DFT results

crystal & space group & system & measured & functional & remark & result \\
\hline
PtSi3As2 & P1, #1 & - & - & r2SCAN with spin–orbit coupling & The undoped crystal's own electrons and holes change the coefficient by 10 μV/K or more up to 10¹⁸ per cm³ at 600 K and up to 10¹⁹ at 900 K, and the second set's often at heavier doping and lower temperature too. Those values, of which some even have their sign reversed, hang on the gap, and on giving electrons and holes the same relaxation time. r2SCAN usually makes a gap too narrow. HSE06 gives these bands a gap of 0.76 eV & ni at 300 K 5.2e+14 per cm³; ni at 600 K 3e+17 per cm³; ni at 900 K 3.8e+18 per cm³ \\
Ag2ZnIn2S5 & Cm, #8 & - & - & DFT (r2SCAN) & - & maximum thickness-shear electromechanical coupling coefficient k² 4.0 %; highest e31,f under substrate clamping 0.36 C m⁻²; maximum thin-film energy harvesting figure of merit 1.5 GPa \\
Ga2(HPO3)3·4H2O & P21, #4 & - & - & DFT (r2SCAN) & - & m*h,b 23 m₀; hole effective mass along [101] 24 m₀ \\
PdNiAgIn2 & P3m1, #156 & under 12 GPa pressure & - & hybrid DFT (HSE06) & - & mean atomic volume 16.6 Å³/atom \\
BaY2F8 & P4/mmm, #123 & - & - & r2SCAN with spin–orbit coupling & - & spin splitting of the valence band 0.00 meV; valence-band spin-splitting coefficient α 0.00 eV Å; conduction-electron spin splitting 0.00 meV; conduction band spin splitting parameter αc 0.00 eV Å \\
KFeGaF6 & C2/c, #15 & - & - & r2SCAN+U & - & Ga–F nearest-neighbor distance 1.89 Å; Fe–F nearest-neighbor distance 2.07 Å; K–F nearest-neighbor distance 2.66 Å \\
amorphous Fe75P25 & - & - & - & DFT (r2SCAN) & a learned potential made the glass & harmonic heat capacity at 500 K 0.483 kJ/(kg K); harmonic heat capacity at 600 K 0.488 kJ/(kg K) \\
TiRhP & P-62m, #189 & - & - & DFT (r2SCAN) & - & average QTAIM atomic volume of Ti 9.6 Å3; average QTAIM atomic volume of Rh 16.0 Å3; average QTAIM atomic volume of P 15.6 Å3 \\
Y2Si2O7 & C2/m & on the lattice of Sc2Si2O7 & - & optB88-vdW & - & calculated bandgap 5.28 eV \\
WV2C & Cmcm & +1% uniaxial strain along [100] & - & DFT-PBEsol & - & mean atomic volume 11.1 Å³/atom \\
SrNiAsH & P4/nmm, #129 & - & - & DFT (r2SCAN) & - & optical absorption per unit volume of a small spherical particle in water between 400 and 700 nm 19 μm²/μm³; optical absorption per unit volume of a small spherical particle in water between 700 and 1350 nm 13 μm²/μm³ \\
CaY2O4 & Fd-3m, #227 & - & - & DFT (r2SCAN) & - & incompressibility 120 GPa \\
Cs2KNiF6 & Fm-3m & (110) surface, 9.4 Å film & - & WC & doubtful & WF 4.99 eV \\
NaHg2GaS4 & I-42m, #121 & +2.25% biaxial strain in (001), no Poisson relaxation & - & DFT-PBEsol & - & reciprocal of the direction-averaged inverse hole effective mass 0.277 m₀; strain energy Es 7.936 meV/atom; direction-averaged in-plane stress σip (positive for tension) 2.360 GPa \\
hexagonal Laves phase MgIr2(10-10) surface & - & 4.5-Å-thick slab & - & hybrid DFT (HSE06) & - & WF 4.26 eV \\
Ag2CdZrS4 & I-42m & -1% biaxial strain in the (100) plane & - & PET-MAD-S 1.6 (machine-learned potential) & - & strain energy Es 0.449 meV/atom; direction-averaged in-plane stress σip (positive for tension) -0.305 GPa \\
delafossite YCuO2 & R-3m, #166 & yttrium vacancy (V_Y) & - & r2SCAN with HSE06 band edges & further charges may be stable & ZPL (e⁻ capture at q = -2) 2.43 eV; reorganization energy for electron capture by the q = -2 defect 0.60 eV; average phonon energy for electron capture in charge state -2 61 meV; S (Huang–Rhys, lower bound) for e⁻ capture at q = -2 9.8; classical electron capture barrier for charge state -2 1.39 eV; luminescence peak if a centre of charge -2 captures an electron radiatively 1.83 eV \\
ThIr2Si2 & P4/nmm, #129 & - & - & DFT (r2SCAN) & - & Ir–Si nearest-neighbor distance 2.42 Å; Th–Ir nearest-neighbor distance 3.18 Å \\
ordered CsTe0.5Se1.5 & P21/c, #14 & - & - & strained cells' stresses (r2SCAN+rVV10) & - & P-wave modulus M as provided to AMSET 18 GPa \\
Ga2AlB2P5 & R3m & on the lattice of Ga2AlB2As5 & - & DFT (r2SCAN) & - & mean nearest-neighbor separation 2.214 Å; avg. 1NN shell distance (P site) 2.310 Å \\
ZrRu3C & Pm-3m, #221 & holes & - & HSE06 with spin–orbit coupling & - & Seebeck coefficient at 300 K and a carrier concentration of 1e+18 cm⁻³ 0 μV K⁻¹; Seebeck coefficient at 300 K and a carrier concentration of 1e+19 cm⁻³ 0 μV K⁻¹; Seebeck coefficient at 300 K and a carrier concentration of 1e+20 cm⁻³ 0 μV K⁻¹; Seebeck coefficient at 300 K and a carrier concentration of 1e+21 cm⁻³ 1 μV K⁻¹ \\
Hf2CoN & Cmcm & -1.6% uniaxial strain along [010] & - & HSEsol & - & calculated bandgap 0.00 eV \\
CrW3S8 & P-6m2 & at 300 K & - & r2SCAN+rVV10 & - & median group velocity of heat-carrying phonons along the direction of lowest thermal conductivity 1.3 km s⁻¹; τ_median of heat carriers along the axis of smallest κ 96 ps \\
Fe2TcI8 & C2/m, #12 & 57Fe Mössbauer spectroscopy & - & r2SCAN+rVV10 & - & Fe Mössbauer shift δ (w.r.t. alpha-Fe) 0.65 mm/s; ΔEQ(Fe) 2.44 mm/s; Vzz at the Fe nucleus 12.8 ×10²¹ V/m²; EFG asymmetry parameter η at the Fe site 0.96; spin magnetic moment in the Fe atomic sphere 3.40 Bohr magnetons \\
Ho5Ru19P12 & P-62m, #189 & - & - & DFT (r2SCAN) & - & ρ × λ (worst axis) 70.9 ×10⁻¹⁶ Ω m² \\
Tl3Al7S12 & P21, #4 & - & - & DFT (r2SCAN) & - & Al–S nearest-neighbor distance 2.21 Å; Tl–S nearest-neighbor distance 2.98 Å \\
olivine-type Ca2SiSe4 & - & calcium vacancy (V_Ca), 4c position, (x, y, z) = (0.23, 0.25, 0.48) & - & r2SCAN+rVV10 with HSE06 band edges & - & FWHM at 300 K of the luminescence from electron capture by a centre of charge -1 0.38 eV \\
Ni2In-type CaF2 & - & - & CaF2 (Fm-3m): refractive index 1.4 (at 4000 nm); CaF2 (fluorite, Fm-3m): refractive index 1.42 (polycrystal, at 2000 nm) & r2SCAN shifted to the HSE06 gap & - & no(589 nm) 1.55; refractive index n in the crystallographic c direction at λ = 589 nm 1.50 \\
Rb2ZrSe3 & Cmcm, #63 & - & - & r2SCAN+rVV10 & - & Vzz at the Rb nucleus -3.20 ×10²¹ V/m²; EFG asymmetry parameter η at the Rb site 0.93; abs(CQ) for Rb 10.3 MHz; highest-frequency Rb NQR line 5.87 MHz; Vzz at the Zr nucleus 3.27 ×10²¹ V/m²; EFG asymmetry parameter η at the Zr site 0.91 \\
La2CoNiO6 & R-3 & +3.6% shear strain between [11-20] and [1-100] & - & MACE-MPA-0 (machine-learned potential) & - & softest optical mode frequency at q = 0 (negative if unstable) 46.18 1/cm \\
ZnCrTi(PO4)3 & R3c, #161 & - & - & r2SCAN+U & without LO-TO splitting & highest-frequency Γ mode without LO–TO splitting 1248 1/cm \\
NdScSi & I4/mmm, #139 & - & - & DFT (r2SCAN) & - & mean Bader charge on neodymium atoms 1.26 e; mean Bader charge on scandium atoms 1.09 e; mean Bader charge on silicon atoms -2.26 e \\